Simulation summary

crystal & symmetry & functional & total spin moment [μB/formula unit] \\
\hline
Sc₂ZrO & Cmmm, orthorhombic & r2SCAN+rVV10 & 0.00 \\
beta-AgI & - & r²SCAN & 0.00 \\